First-principles data

* Mg2Ni3Ga (R-3m): r2SCAN meta-GGA temperature coefficient of resistance (TCR) at 300 K 0.37 % per K, ρ(77 K) 1.4 micro-ohm cm, 8 nm wire resistivity at 300 K along the best of three axes 19 micro-ohm cm, current-weighted average electron MFP ⟨ℓ⟩ at 300 K 15 nm, Drude relaxation time at 300 K 29 fs, electronic contribution to the thermal conductivity at 300 K (Wiedemann–Franz law) 65 W m⁻¹ K⁻¹
* Pt3Pd (I4/mmm), biaxially strained by +3% in the (001) plane: EAM (force field) atomic volume 15.1 A^3/atom
* PrNpO4 (R-3m): r2SCAN meta-GGA me* 6.40 m_0
* In1.5Sc4.5WO12 (R-3), randomly substituted solid solution: r2SCAN meta-GGA atomic volume 11.6 A^3/atom